DFT results

compound, space group, case, method, result, measured
CaMgGe (calcium magnesium germanide), No. 189, +2.4% uniaxial strain along [0001], SOGGA11, onset of strong absorption (10 per μm) 1.482 eV; reflectance at 589 nm 57.80 %; refractive index at 589 nm 4.568; extinction coefficient at 589 nm 3.507; refractive index at 193 nm 0.810; extinction coefficient at 193 nm 1.691, -
ZnCdC2N4, No. 166, 2 + 2 superlattice, BEEF-vdW, onset of strong absorption (10 per μm) 3.753 eV; reflectance at 589 nm 15.80 %; refractive index at 589 nm 2.320; extinction coefficient at 589 nm 0.000; refractive index at 193 nm 2.052; extinction coefficient at 193 nm 1.051, -
MgGeS3, No. 62, -, HSE06, onset of strong absorption (10 per μm) 1.765 eV; reflectance at 589 nm 38.93 %; refractive index at 589 nm 3.917; extinction coefficient at 589 nm 1.215; refractive index at 193 nm 2.550; extinction coefficient at 193 nm 1.993, -
Ni2In-type calcium hydride, -, started as P63/mmc, HSE06, onset of strong absorption (10 per μm) 3.610 eV; reflectance at 589 nm 13.70 %; refractive index at 589 nm 2.176; extinction coefficient at 589 nm 0.000; refractive index at 193 nm 2.406; extinction coefficient at 193 nm 1.957, -
Na2CdBr4 (sodium cadmium bromide), No. 65, -, rSCAN, onset of strong absorption (10 per μm) 4.658 eV; reflectance at 589 nm 9.063 %; refractive index at 589 nm 1.861; extinction coefficient at 589 nm 0.000; refractive index at 193 nm 2.350; extinction coefficient at 193 nm 0.495, -
W3MoO12 (tungsten molybdenum oxide), No. 107, "+2.4% uniaxial strain along [100], other dimensions held", HSE06, onset of strong absorption (10 per μm) 2.631 eV; reflectance at 589 nm 18.73 %; refractive index at 589 nm 2.526; refractive index at 193 nm 1.983; extinction coefficient at 193 nm 1.510, -
2H-WSe2, P63/mmc, +3.38% shear strain between [1-100] and [11-20], HSE06, onset of strong absorption (10 per μm) 2.178 eV; reflectance at 589 nm 38.42 %; refractive index at 589 nm 4.242; extinction coefficient at 589 nm 0.274; refractive index at 193 nm 2.441; extinction coefficient at 193 nm 2.673, unstrained WSe2 (P63/mmc): refractive index = 4.5
AgCNO, No. 58, -, r2SCAN, onset of strong absorption (10 per μm) 4.629 eV; reflectance at 589 nm 9.637 %; refractive index at 589 nm 1.900; extinction coefficient at 589 nm 0.000; refractive index at 193 nm 2.359; extinction coefficient at 193 nm 0.664, -
pyrochlore bismuth stannate, No. 227, -1% uniaxial strain along [110], r2SCAN, onset of strong absorption (10 per μm) 4.015 eV; reflectance at 589 nm 17.15 %; refractive index at 589 nm 2.414; extinction coefficient at 589 nm 0.000; refractive index at 193 nm 2.114; extinction coefficient at 193 nm 2.035, -
SrCuSeF, No. 129, -0.75% biaxial strain in the (001) plane, HLE17, onset of strong absorption (10 per μm) 3.447 eV; reflectance at 589 nm 16.72 %; refractive index at 589 nm 2.384; extinction coefficient at 589 nm 0.000; refractive index at 193 nm 2.023; extinction coefficient at 193 nm 1.109, -
Pb2SnZr3O9 (lead tin zirconium oxide), No. 65, -, evGW@r2SCAN, onset of strong absorption (10 per μm) 3.801 eV; reflectance at 589 nm 19.46 %; refractive index at 589 nm 2.579; extinction coefficient at 589 nm 0.000; refractive index at 193 nm 2.542; extinction coefficient at 193 nm 1.833, -
KNaZnCdSbAs, No. 156, -, PBEsol, onset of strong absorption (10 per μm) 1.692 eV; reflectance at 589 nm 41.54 %; refractive index at 589 nm 4.178; extinction coefficient at 589 nm 1.334; refractive index at 193 nm 1.207; extinction coefficient at 193 nm 1.925, -
SrAsH, No. 160, -1.5% biaxial strain in the (0001) plane, r2SCAN, onset of strong absorption (10 per μm) 2.169 eV; reflectance at 589 nm 28.17 %; refractive index at 589 nm 3.210; extinction coefficient at 589 nm 0.391; refractive index at 193 nm 2.042; extinction coefficient at 193 nm 1.917, -
wolframite indium niobate, -, +1.5% uniaxial strain along [010], LAK, onset of strong absorption (10 per μm) 4.079 eV; reflectance at 589 nm 15.70 %; refractive index at 589 nm 2.313; extinction coefficient at 589 nm 0.000; refractive index at 193 nm 1.870; extinction coefficient at 193 nm 1.158, -
Mg2PbZnTe4, Pm, "+1.5% uniaxial strain along [100], other dimensions held", PBEsol, onset of strong absorption (10 per μm) 1.879 eV; reflectance at 589 nm 37.75 %; refractive index at 589 nm 3.993; extinction coefficient at 589 nm 0.855; refractive index at 193 nm 1.152; extinction coefficient at 193 nm 2.147, -
Ga3Al5PAs7, Pm, -, PBEsol, onset of strong absorption (10 per μm) 2.256 eV; reflectance at 589 nm 36.88 %; refractive index at 589 nm 4.069; extinction coefficient at 589 nm 0.297; refractive index at 193 nm 1.144; extinction coefficient at 193 nm 2.605, -
In3Al2PSb4, No. 5, -, r2SCAN, onset of strong absorption (10 per μm) 1.905 eV; reflectance at 589 nm 43.67 %; refractive index at 589 nm 4.642; extinction coefficient at 589 nm 1.063; refractive index at 193 nm 0.883; extinction coefficient at 193 nm 2.273, -
BeZnSi2As4, No. 121, -, r2SCAN, onset of strong absorption (10 per μm) 2.329 eV; reflectance at 589 nm 32.66 %; refractive index at 589 nm 3.634; extinction coefficient at 589 nm 0.330; refractive index at 193 nm 1.610; extinction coefficient at 193 nm 2.767, -
rhombohedral lead zirconate, No. 161, -, r2SCAN, onset of strong absorption (10 per μm) 4.253 eV; reflectance at 589 nm 17.87 %; refractive index at 589 nm 2.465; extinction coefficient at 589 nm 0.000; refractive index at 193 nm 2.564; extinction coefficient at 193 nm 1.953, "PbZrO3 (Pbam): refractive index = 2.2 (at 589 nm, greatest principal value)"
BaLi4Sb2 (barium lithium antimonide), No. 166, -, GW (G₀W₀@r2SCAN), onset of strong absorption (10 per μm) 2.294 eV; reflectance at 589 nm 31.64 %; refractive index at 589 nm 3.571; extinction coefficient at 589 nm 0.059; refractive index at 193 nm 1.077; extinction coefficient at 193 nm 2.111, -
MgAl2GeO6, No. 164, -, HSE06+D3(BJ), onset of strong absorption (10 per μm) 6.349 eV; reflectance at 589 nm 7.038 %; refractive index at 589 nm 1.722; extinction coefficient at 589 nm 0.016; refractive index at 193 nm 1.990; extinction coefficient at 193 nm 0.185, -
thortveitite (scandium disilicate), -, at 10 GPa, TASK, onset of strong absorption (10 per μm) 6.724 eV; reflectance at 589 nm 7.128 %; refractive index at 589 nm 1.728; extinction coefficient at 589 nm 0.000; refractive index at 193 nm 2.120; extinction coefficient at 193 nm 0.020, "Sc2Si2O7 (thortveitite, C2/m) at ambient pressure: refractive index = 1.809 (single crystal, at 589 nm, greatest principal value)"
MgZnGa4O8, Amm2, on the lattice of MgZnAl4O8, HSE06, onset of strong absorption (10 per μm) 6.631 eV; reflectance at 589 nm 8.995 %; refractive index at 589 nm 1.857; extinction coefficient at 589 nm 0.000; refractive index at 193 nm 2.149; extinction coefficient at 193 nm 0.121, "unstrained Zn0.5Mg0.5Ga2O4 (alloy, spinel, Fd-3m): refractive index = 2.013 (single crystal, at 300 nm, ellipsometry)"
CaZrNb2O8, I-4m2, -, SCAN+rVV10, onset of strong absorption (10 per μm) 4.746 eV; reflectance at 589 nm 13.47 %; refractive index at 589 nm 2.159; extinction coefficient at 589 nm 0.000; refractive index at 193 nm 2.531; extinction coefficient at 193 nm 0.982, -
KAs4N3O6, No. 191, -, HSE06+D3(BJ), onset of strong absorption (10 per μm) 4.979 eV; reflectance at 589 nm 10.05 %; refractive index at 589 nm 1.928; extinction coefficient at 589 nm 0.000; refractive index at 193 nm 2.349; extinction coefficient at 193 nm 0.999, -
MgTl2SiTeSe3, No. 8, -, PBEsol, onset of strong absorption (10 per μm) 2.057 eV; reflectance at 589 nm 36.48 %; refractive index at 589 nm 3.977; extinction coefficient at 589 nm 0.521; refractive index at 193 nm 1.441; extinction coefficient at 193 nm 2.210, -